DFT results

When Pt$_3$Ta (Pm$\bar{3}$m, no. 221) is calculated with EAM (force field), the cell volume is 63.38 Å³ and the number of atoms in the cell is 4.

We ran r²SCAN on ZrIrCu2 (I4/mmm) and found that its cell volume is 116.6 Å³ and its number of atoms in the cell is 8.

We ran r²SCAN on CrB-type SrGe (Cmcm, no. 63) and found that its cell volume is 230.4 Å³, its number of atoms in the cell is 8 and its volume per atom is 28.80 Å³.

We ran r²SCAN on AlAg$_4$Tm (P6$_3$mc, no. 186) and found that its volume of the conventional unit cell (12 atoms) is 221.8 Å³.